Simulation summary

Task: estimate the rVV10 result for monoclinic calcium tin oxide (CaSnO3) (#12).
Answer: conventional cell volume 284.0 Å³ and number of atoms in the cell 20

Q: What does PET-OMat-S (machine-learned potential) give for rhombohedral Au3Sr (#166)?
A: The conventional cell volume (hexagonal axes, Z = 3) is 296.7 Å³.

Q: What does MACE-MPA-0 (machine-learned potential) give for monoclinic zinc pyroarsenate (Zn2As2O7) (#12)?
A: The conventional cell volume is 276.1 Å³, the number of formula units Z is 2 and the volume per atom is 12.55 Å³.

Q: What does HSE give for monoclinic La2PtSi3 (#5)?
A: The conventional cell volume (12 atoms) is 259.1 Å³.